According to DD-RSH-CAM, an interstitial hydrogen atom (H_i) in SnTi2O6 (space group P-31m) has a (0/+) donor level above the valence band of 4.37 eV and a (0/+) donor level below the conduction band of 0.00 eV.
According to DFT-PBEsol, the (101) surface plane of Ta3B2 (space group P4/mbm) (5.8-Å-thick slab) has an electron work function of 3.99 eV.
Experimentally, ScN (Fm-3m) has a refractive index of 2.46. According to DFT-PBEsol, zinc-blende ScN (space group F-43m) has an energy at which optical absorption first reaches 10 per micrometre of 2.562 eV, a power reflection coefficient at 589 nm of 25.48 %, a refractive index at a wavelength of 589 nm of 3.039, an extinction coefficient at 589 nm of 0.001, a refractive index at a wavelength of 193 nm of 1.813 and an extinction coefficient at 193 nm of 2.488.
According to DFT (r2SCAN), Al3Ni2Zr (space group P6/mmm) has a mean imaginary part of the interband dielectric function from 800 to 2500 nm of 20.
According to r2SCAN+rVV10, CrK3S3 (space group C2/m) has a conduction-band density-of-states effective mass of 7.0 m_e, a CB effective density of states at 300 K of 4.7e+20 per cm³, a splitting between the lowest CB and the next like-spin CB of 0.00 eV, a mh of 27 m_e, a mdh* of 8.7 m_e and an effective density of states in the valence band at 300 K of 6.4e+20 per cm³.
According to r2SCAN+U shifted to the HSE06 gap, Cs4CaMn3F12 (space group Im-3m) has a long-wavelength refractive index of 1.56, an ε_inf of 2.43, a refractive index at a wavelength of 589 nm of 1.57, an Abbe value of 78, a direct absorption onset at α = 1 μm⁻¹ of 6.80 eV and a computed absorption edge offset above Eg of 0.80 eV.
According to DFT (r2SCAN), Fe6RhPt (space group P4/mmm) has a R at λ = 450 nm of 52 %, a R at λ = 550 nm of 56 %, a R at λ = 633 nm of 59 % and a R at λ = 650 nm of 59 %.
According to DFT (r2SCAN), Ti6SiSb2 (space group P-62m) has an interband ε2 at 0.5 eV of 42, an interband ε2 at 0.75 eV of 48, an interband ε2 at 1 eV of 41, an interband ε2 at 1.25 eV of 39, an interband ε2 at 1.5 eV of 38 and an interband ε2 at 2 eV of 14.
According to r2SCAN+rVV10 shifted to the HSE06 gap, K4Y3PuSe8 (space group R-3m) has a computed absorption edge offset above Eg of 0.28 eV, a direct absorption onset at α = 10 μm⁻¹ of 3.87 eV, a direct absorption coefficient at 589 nm of 0.00 per μm and a maximum theoretical PV efficiency for a 0.5-micrometer-thick absorber (direct absorption only) of 9.6 %.
At the HSE06+D3(BJ) level, SbAs3S2Se4 (space group Cm) (remark: doubtful: the cell and its end members may not have kept one structure) shows a mixing energy relative to Sb2SSe2 and As2SSe2 in the R-3m structure of 9.584 meV atom⁻¹.
At the r2SCAN+U level, SrMn2P4O14 (space group P-1) shows an electron effective mass of 2.60 m_e.
At the r2SCAN+rVV10 level, CaSr2Te3 (space group Immm) shows a max. phonon frequency of 199 1/cm, a maximum longitudinal phonon frequency at the Gamma point of 199 1/cm, a first moment of the normalized phonon density of states of 106 1/cm, a Debye temp. (from avg. phonon frequency) of 204 K, a widest gap in the phonon density of states of 0 1/cm and a ZPVE of 19.8 meV atom⁻¹.
According to r2SCAN+rVV10, Fm-3m Cu(100) on P42/mnm MoO2(001) has a work of separation of 1.79 J/m^2, a minimum distance across the interface d_min of 2.00 angstrom and a Φ(Cu) − Φ(MoO2) of 0.371 eV.
At the r2SCAN+rVV10 level, the orthorhombic P2O5(100)/orthorhombic BaTiO3(010) interface shows a work of separation of 1.17 J/m^2, a minimum distance across the interface d_min of 1.50 angstrom and an interfacial dipole energy of 1.93 eV.
According to DFT (r2SCAN), InTi2S (space group R3m) has a minimum Ti–S interatomic distance of 2.35 angstrom and a minimum Ti–In interatomic distance of 2.98 angstrom.
At the DFT (r2SCAN) level, Zn2Ba2Sb2O (space group P63/mmc) shows a cell volume per atom of 26.5 A^3/atom.